Calculated properties

When rhombohedral HfCu₃Se₃S (R3m) is calculated with DFT-r2SCAN, the average volume per atom is 22.6 Å3/atom. When conduction-band electrons in cubic BaLu₂O₄ (Fd-3m) is calculated with HSE06+SOC, the (PF/τ)_max (300 K) is 2.6 ×10¹⁰ W/(m K² s), the (PF/τ)_max (600 K) is 7.2 ×10¹⁰ W/(m K² s) and the (PF/τ)_max (900 K) is 13 ×10¹⁰ W/(m K² s). When orthorhombic In₄AsP₃ (Amm2) is calculated with r2SCAN+rVV10, the bulk elastic modulus is 68 GPa. We ran DFT-r2SCAN on Mg4CuIn3 (P4/mmm) and found that its ρλ along the worst axis is 10.8 ×10⁻¹⁶ Ω m². When hexagonal ReIr (P-6m2) is calculated with DFT-r2SCAN, the ρλ along the worst axis is 6.66 ×10⁻¹⁶ Ω m². When tetragonal AgCuAl₂Se₄ (I-42m) is calculated with r2SCAN shifted to the HSE06 gap, the computed offset of the absorption onset above the band gap is 0.05 eV, the E_onset (direct absorption, α = 10/μm) is 3.28 eV, the direct-transition absorption coefficient α(589 nm) is 2.2 per μm and the photovoltaic efficiency limit of a 0.5 μm film from direct optical transitions is 24.5 %. We ran DFT-r2SCAN on HfZr2Au (P4/mmm) and found that its Hf-5d N(EF) per eV per Hf atom is 0.36, its Zr-4d N(EF) per eV per Zr atom is 0.85 and its Au-5d N(EF) per eV per Au atom is 0.048. We ran r2SCAN+rVV10 on the yttrium orthosilicate (20-1)/niobium(110) interface (remark: this method missed its lab check) and found that its out-of-plane static dielectric constant of the film material (bulk value) is 10.8 and its ion-clamped dielectric constant of the film's bulk crystal perpendicular to the film plane is 3.33.